Simulation summary

Ca₂YW₂O₈(AsO₄) [I4₁/a, #88]; r2SCAN; average electron effective mass 2.90 m_e
dicesium lithium chromicyanide [P2₁/c, #14]; r2SCAN; average electron effective mass 4.90 m_e
BaLa₂CuO₅ [I4/mcm, #140]; r2SCAN; average electron effective mass 15.00 m_e
chalcopyrite BeSnN₂; r2SCAN; average electron effective mass 0.22 m_e
C₂₈H₃₂CdO₉ [C2, #5]; HSE06+D3(BJ); average electron effective mass 3.03 m_e
Cs2SnCl5Br [I4mm]; HSE06; average electron effective mass 0.59 m_e
BaInBi [P3m1, #156]; r2SCAN+rVV10; average electron effective mass 0.23 m_e
Sr₂Zn₂Sb₃ [C2/m, #12]; r2SCAN+rVV10; average electron effective mass 0.26 m_e
MnAl₂TiO₆ [R3, #146]; r2SCAN+U; average electron effective mass 9.70 m_e
Rb₂SnVI₆ [Fm3̄m, #225]; r2SCAN+U+rVV10; average electron effective mass 0.78 m_e
FeSeS [Pmn2₁, #31]; r2SCAN; average electron effective mass 1.70 m_e
CsNa₂As [Pmmn, #59]; r2SCAN+rVV10; average electron effective mass 0.16 m_e
ZrTi₂Pt₃Si₃ [P3m1, #156]; HLE16; average electron effective mass 0.46 m_e
MgTi₈O₁₆ [P1, #1]; r2SCAN+U; average electron effective mass 6.30 m_e
KMgAs [P4/nmm, #129]; r2SCAN+rVV10; average electron effective mass 0.19 m_e
SrCo(PO₄)₂ [C2/m, #12]; r2SCAN+U; average electron effective mass 5.80 m_e